DFT results

## orthorhombic Sc2TeSe2 (space group Immm, no. 71)
AMSET without the carriers' screening of phonons (r2SCAN's bands fitted to HSE06's, with spin-orbit coupling) results
share of polar phonons in the pure crystal's scattering of holes at 600 K: 98 %
ratio of the best axis's peak power factor with holes at 600 K by AMSET to the worst axis's at that doping: 6.2
peak power factor with holes at 600 K by AMSET along the best axis: 12.2 μW/(cm K²)
conductivity with 10¹⁹ holes per cm³ at 600 K by AMSET: 61 S/cm
mobility with 10¹⁹ holes per cm³ at 600 K by AMSET: 38 cm²/(V s)

## 10H-SiC (space group P3m1)
AMSET without the carriers' screening of phonons (r2SCAN's bands fitted to HSE06's, with spin-orbit coupling) results
share of polar phonons in the pure crystal's scattering of holes at 600 K: 78 %
ratio of the best axis's peak power factor with holes at 600 K by AMSET to the worst axis's at that doping: 3.7
peak power factor with holes at 600 K by AMSET along the best axis: 24.0 μW/(cm K²)
conductivity with 10¹⁹ holes per cm³ at 600 K by AMSET: 24 S/cm
mobility with 10¹⁹ holes per cm³ at 600 K by AMSET: 15 cm²/(V s)